Computed values

Compound	Space group	Theory	Remark	Energy of mixing from Ge3Si3N8 and C3Si3N8 in the Pm structure [meV/atom]
Ge2CSi3N8	Pm, no. 6	SCAN	doubtful: it includes the strain energy of another functional's geometry	-4.289